Formula  Space group  Theory  Result
Sn2GeSeTe2  P3m1  DFT (LDA)  unit cell volume (Z = 1) 165.2 Å³
Yb2Be2NiSi2O10  P21/c  r2SCAN+U  unit cell volume (34 atoms) 341.0 Å³
Cu4Te5Se  Pmmn  DFT-r2SCAN  unit cell volume 480.0 Å³; number of formula units Z 2
C13H17N5OS2Zn  P-1  r2SCAN+rVV10  unit cell volume 794.8 Å³; number of atoms in the cell 78